{"formula": "YSbS₃", "case": "freestanding sheet", "xc": "GGA-PBEsol", "mean NN distance [Å]": 2.601, "height difference Δz between the highest and lowest atoms [Å]": 6.764, "lattice parameter along the a axis [Å]": 3.739, "cell length b [Å]": 14.56, "avg. NN distance at the Y site (3 neighbors) [Å]": 2.603}